DFT results

- NaOH in No. 19: DFT-PBE ρ 1.88 g/cc, energy relative to competing phases -116 meV per atom, cohesive energy 3.48 eV per atom [experiment: NaOH (Cmcm): density = 2.03 g/cm³, cohesive energy = 999.75 kJ/mol (298 K)]
- Chevrel-phase KMo<sub>6</sub>S<sub>8</sub>: DFT (r2SCAN) ρ 4.90 g/cc, energy relative to competing phases 29 meV per atom, cohesive energy 4.77 eV per atom, density of states at the Fermi energy 0.52 per eV per atom
- RbAgS in No. 194: r2SCAN+rVV10 ρ 4.75 g/cc, cohesive energy 3.14 eV per atom
- MnMoBr<sub>6</sub> in No. 149: r2SCAN+U+rVV10 ρ 4.70 g/cc, energy relative to competing phases 34 meV per atom, density of states at the Fermi energy 0.50 per eV per atom